First-principles data

LaPdCd2 [Cmcm] by r2SCAN -> reflectivity (450 nm) 53 %, reflectivity (550 nm) 59 %, reflectivity (633 nm) 55 %, reflectivity (650 nm) 53 %
Li5Sn2 [R-3m] by r2SCAN -> reflectivity (450 nm) 42 %, reflectivity (550 nm) 38 %, reflectivity (633 nm) 33 %, reflectivity (650 nm) 32 %
Ho2Ni12P7 [P-6] by r2SCAN -> reflectivity (450 nm) 40 %, reflectivity (550 nm) 46 %, reflectivity (633 nm) 49 %, reflectivity (650 nm) 49 %
La2In [Cmcm] by r2SCAN -> reflectivity (450 nm) 62 %, reflectivity (550 nm) 64 %, reflectivity (633 nm) 64 %, reflectivity (650 nm) 63 %
Mg2Ir5CuB2 [P4/mbm] by r2SCAN -> reflectivity (450 nm) 46 %, reflectivity (550 nm) 45 %, reflectivity (633 nm) 52 %, reflectivity (650 nm) 54 %
Sr2Ir3ZnGe4 [P-4m2] by r2SCAN -> reflectivity (450 nm) 48 %, reflectivity (550 nm) 50 %, reflectivity (633 nm) 60 %, reflectivity (650 nm) 63 %
Sr3Pt2In3 [C2/m] by r2SCAN -> reflectivity (450 nm) 48 %, reflectivity (550 nm) 59 %, reflectivity (633 nm) 61 %, reflectivity (650 nm) 63 %
Sc3Rh7P4 [C2/m] by r2SCAN -> reflectivity (450 nm) 48 %, reflectivity (550 nm) 52 %, reflectivity (633 nm) 52 %, reflectivity (650 nm) 52 %
HfZrAgAu [P4mm] by r2SCAN -> reflectivity (450 nm) 60 %, reflectivity (550 nm) 55 %, reflectivity (633 nm) 50 %, reflectivity (650 nm) 50 %
Ba4ZnGa [P4/mmm] by r2SCAN+rVV10 -> reflectivity (450 nm) 44 %, reflectivity (550 nm) 56 %, reflectivity (633 nm) 55 %, reflectivity (650 nm) 54 %
Sc4Mg5Ag2 [P2/m] by r2SCAN -> reflectivity (450 nm) 55 %, reflectivity (550 nm) 60 %, reflectivity (633 nm) 62 %, reflectivity (650 nm) 63 %
BiSnSe [R3m] by r2SCAN+rVV10 -> reflectivity (450 nm) 55 %, reflectivity (550 nm) 53 %, reflectivity (633 nm) 50 %, reflectivity (650 nm) 51 %
ZnIn12Bi3 [P4/mmm] by r2SCAN -> reflectivity (450 nm) 83 %, reflectivity (550 nm) 81 %, reflectivity (633 nm) 81 %, reflectivity (650 nm) 82 %
Y2Cu7Al12 [P-3] by r2SCAN -> reflectivity (450 nm) 65 %, reflectivity (550 nm) 67 %, reflectivity (633 nm) 67 %, reflectivity (650 nm) 67 %
Au2RhIn [I-4m2] by r2SCAN -> reflectivity (450 nm) 45 %, reflectivity (550 nm) 50 %, reflectivity (633 nm) 51 %, reflectivity (650 nm) 51 %
Ca2Ir2Al3 [C2/m] by r2SCAN -> reflectivity (450 nm) 43 %, reflectivity (550 nm) 47 %, reflectivity (633 nm) 51 %, reflectivity (650 nm) 53 %